First-principles data

## rhombohedral Al2Ga3N3P2 (R3m)
PET-MAD-S 1.6 (machine-learned potential) results
unit cell volume (hexagonal axes, 30 atoms): 430.1 Å³

## monoclinic CsGe2Te4Tl (P21/c)
r²SCAN+rVV10 results
unit cell volume (32 atoms): 1214 Å³
volume per atom: 37.94 Å³

## Gd3Pd7BC (P63/mmc)
PBE+U results
conventional cell volume (24 atoms): 403.0 Å³

## 1T-vanadium(II) chloride
MS2 results
unit cell volume (3 atoms): 69.60 Å³

## tetragonal LiAl(SO4)2 (lithium aluminum sulfate) (P-4)
DFT-r2SCAN results
unit-cell volume: 175.4 Å³
number of atoms in the cell: 12

## tetragonal Al8Co4Hf (I4/mmm)
DFT-PBEsol results
volume of the unit cell (Z = 2): 348.7 Å³
volume per atom: 13.41 Å³

## Ta2VC3 (Immm)
SevenNet-0 (machine-learned potential) results
cell volume V: 127.1 Å³
number of formula units Z: 2

## trigonal Eu5Nb4O15 (P-3m1)
DFT-r2SCAN results
cell volume V: 314.4 Å³
number of atoms in the cell: 24

## hexagonal Al3CoHf3Ni2 (P-62m)
DFT-HSE06 results
conventional cell volume (Z = 1): 138.6 Å³

## monoclinic Cd31MoO16Te16 (C2)
DFT-r2SCAN results
unit-cell volume (Z = 2): 3045 Å³

## monoclinic As2LiNa5 (C2/m)
PET-MAD-S 1.6 (machine-learned potential) results
cell volume V: 377.6 Å³
number of formula units Z: 2

## Ti2Ru4AgAl3 (P4mm)
DFT-PBEsol results
volume of the conventional unit cell: 141.4 Å³
number of atoms in the cell: 10

## orthorhombic Pb3S4 (Pbam)
DFT-r2SCAN results
unit cell volume (14 atoms): 379.1 Å³
volume per atom: 27.08 Å³

## tetragonal PSnSr (P4/nmm)
DFT-PBEsol results
unit cell volume: 165.9 Å³
number of atoms in the cell: 6

## orthorhombic Ba2CuNi (Amm2)
DFT (LDA) results
unit-cell volume: 207.9 Å³
number of atoms in the cell: 8

## orthorhombic CN (Pnnm)
PET-OMAD-S (machine-learned potential) results
unit-cell volume (Z = 4): 49.30 Å³
volume per atom: 6.163 Å³

## trigonal Cr2MoS8W (P3m1)
PBE+D3(BJ) results
remark: doubtful
unit cell volume: 197.7 Å³
number of formula units Z: 1

## trigonal GeS3Se3Sn2 (P31m)
PBE+D3(BJ) results
unit cell volume (9 atoms): 207.9 Å³

## orthorhombic CZr3 (Immm)
DFT-HSE06 results
conventional cell volume: 153.3 Å³
number of formula units Z: 2

## monoclinic NbO5Ta (P2/m)
DFT-PBE results
cell volume (Z = 2): 249.9 Å³

## monoclinic FePtSb4 (P2/m)
DFT-r2SCAN results
cell volume (6 atoms): 134.0 Å³

## orthorhombic GaIrY (Pnma)
DFT-r2SCAN results
volume of the unit cell: 227.5 Å³
number of formula units Z: 4

## orthorhombic YTaO4 (yttrium tantalate) (Cmmm)
LAK results
volume of the unit cell (12 atoms): 162.5 Å³

## hexagonal B2Rh3Sr (P6/mmm)
DFT-PBEsol results
unit cell volume (6 atoms): 79.38 Å³